Computed values

r²SCAN gives ScAlB2N4 [Pm, no. 6] an average nearest-neighbor distance around Al (CN = 4) of 1.915 Å and an average nearest-neighbor distance around B (CN = 4) of 1.640 Å.